Simulation summary

| compound | symmetry | method | result |
|---|---|---|---|
| KLiPdF5 | C2/c | r2SCAN meta-GGA | electron mass (along b) 5.9 m_e; electron mass (at 11° from a) 7.0 m_e |
| Bi$_3$Ag$_{25}$O$_{18}$ | #147 | r2SCAN meta-GGA | electron mass (in the ab plane) 0.62 m_e; electron mass (along c) 0.76 m_e |
| Ag$_3$SbCl$_8$ | #21 | r2SCAN+rVV10 | electron mass (along a) 1.5 m_e; electron mass (along c) 3.3 m_e; electron mass (along b) 3.8 m_e |
| TcRb$_2$I$_4$Br$_2$ | #12 | r2SCAN+rVV10 | electron mass (at 5° from the normal to the ab plane) 1.9 m_e; electron mass (at 5° from a) 3.1 m_e; electron mass (along b) 8.1 m_e |
| C$_{14}$H$_{13}$NOS | #4 | r2SCAN+rVV10 | electron mass (along b) 3.2 m_e |
| PmNdTl$_2$Se$_4$ | #10 | r2SCAN+rVV10 | electron mass (along b) 0.56 m_e; electron mass (along a) 0.56 m_e; electron mass (normal to the ab plane) 4.5 m_e |
| FeMnRb$_2$H$_6$ | #164 | r2SCAN meta-GGA | electron mass (in the ab plane) 1.9 m_e; electron mass (along c) 0.57 m_e |
| PdHg$_2$Cs$_3$F$_9$ | #164 | r2SCAN meta-GGA | electron mass (in the ab plane) 0.45 m_e; electron mass (along c) 0.55 m_e |
| SnFe$_2$TlCl$_8$ | #1 | r2SCAN+U+rVV10 | electron mass (at 8° from b) 14 m_e; electron mass (at 30° from [1−11]) 36 m_e |
| Sn$_2$OBr$_2$ | #12 | r2SCAN+rVV10 | electron mass (along b) 0.16 m_e; electron mass (at 3° from a) 1.2 m_e; electron mass (at 3° from the normal to the ab plane) 6.3 m_e |
| GeTaP$_3$O$_{12}$ | #161 | r2SCAN meta-GGA | electron mass (in the ab plane) 3.2 m_e; electron mass (along c) 3.0 m_e |
| Pb2SiSe4 | P21/c | r2SCAN+rVV10 | electron mass (at 25° from [101]) 0.27 m_e; electron mass (along b) 0.48 m_e; electron mass (at 2° from [10−1]) 3.2 m_e |